Simulation summary

We ran r2SCAN+D3(BJ)-ATM+SOC on a copper-for-molybdenum substitution in Cr3Si-type Mo3Sn (substituted fraction x = 1/24) and found that its substitution energy is 1.38 eV.
We ran DFT-r2SCAN on Hf9GeTe17 [P3m1] and found that its modulus of rigidity (G) is 15 GPa and its modulus of elasticity is 36 GPa.
We ran DFT-r2SCAN on KNa2PO2S2 [C2] and found that its E above hull is 35 meV atom⁻¹, its cohesion energy is 3.99 eV/atom and its density is 2.24 g cm⁻³.
When CoPdPt6Si2Ge2 [P1] ((2+2) SL) is calculated with PET-OMat-S (machine-learned potential), the bulk modulus is 142 GPa.
When B2 ScAg is calculated with DFT-r2SCAN, the average energy of a set of vacancies is 1.46 eV.
We ran DFT-r2SCAN on ZrAs2 [Pnma] and found that its mean Bader atomic volume of zirconium is 13.7 Å^3 and its mean Bader atomic volume of arsenic is 21.9 Å^3.
We ran DFT-r2SCAN on Ca2Zn7In [P-4m2] and found that its reflectivity (450 nm) is 54 %, its reflectivity (550 nm) is 69 %, its reflectivity (633 nm) is 70 % and its reflectivity (650 nm) is 72 %.
We ran DFT-r2SCAN on Ra2PaAmO6 [Fm-3m] and found that its largest sphere-integrated spin magnetisation is 5.35 Bohr magnetons.